DFT results

crystal  symmetry  method  cell volume V (Z = 1) [Å³]
VTi$_{3}$Si$_{4}$  Pmmm  DFT-PBEsol  110.1